DFT results

When Pd5HgP in P4/mmm is calculated with r²SCAN, the lightness (L*) is 81, the CIELAB a* is -1, the yellowness (b*) is 3 and the chroma (C*_ab) is 3.

When tetragonal MnPd (001)/face-centered cubic gold (100) is calculated with r2SCAN+rVV10, the work of separation W_sep is 3.83 J m⁻², the smallest cross-interface atomic separation is 2.75 Å and the work function difference (MnPd minus Au) is -0.876 eV.

We ran r²SCAN on a random solid solution of Y0.267Al3.733C3 in R-3m (remark: The semilocal gap was 0.06 eV narrower at other k-points than at the end members' valleys, so the gap is too wide by about that) and found that its mean nearest-neighbor Al–C bond distance is 2.08 Å and its mean nearest-neighbor Y–C bond distance is 2.30 Å.

We ran r2SCAN+U on Ag6NiF8 in R-3 and found that its depth of the other spin channel's band edge below the valence band maximum is 0.07 eV and its opposite-spin conduction band edge above the CBM is 0.02 eV.

When Ca2Pt3Si in P63/mmc is calculated with r²SCAN, the λ at the reflectance dip is 390 nm and the reflectance at the dip is 43 %.

We ran r²SCAN on NaCu2HgF8 in I422 and found that its Bader volume averaged over Na sites is 7.9 Å^3, its Bader volume averaged over Cu sites is 9.6 Å^3, its Bader volume averaged over Hg sites is 16.3 Å^3 and its Bader volume averaged over F sites is 13.1 Å^3.

When HgGa2SnCl8 in R-3m is calculated with r2SCAN+rVV10, the distance between the nearest gallium and chlorine atoms is 2.15 Å, the distance between the nearest tin and chlorine atoms is 2.93 Å and the distance between the nearest mercury and chlorine atoms is 3.34 Å.

When the Ge_i defect in orthorhombic GeS in Pnma is calculated with r2SCAN+rVV10 with HSE06 band edges (remark: further charges may be stable), the (0/+2) defect level above the top of the valence band is 0.68 eV and the (0/+2) defect level below the bottom of the conduction band is 1.01 eV.